DFT results

r²SCAN gives Si-site Ga adjacent to a H interstitial defect in quartz (SiO2) (P3_221) a pair binding energy (energy cost of separating the pair) for Ga_Si[0] + H_i[+] -> (Ga_Si-H_i)[+] of 0.88 eV, a pair binding energy (energy cost of separating the pair) for Ga_Si[-] + H_i[+] -> (Ga_Si-H_i)[0] of 1.87 eV and a pair binding energy (energy cost of separating the pair) for Ga_Si[-] + H_i[-] -> (Ga_Si-H_i)[2-] of -0.91 eV.
rev-vdW-DF2 predicts that LiH3O2 (C2/m) (remark: doubtful) has a hole effective mass mh* harmonically averaged over directions of 3.378 m₀.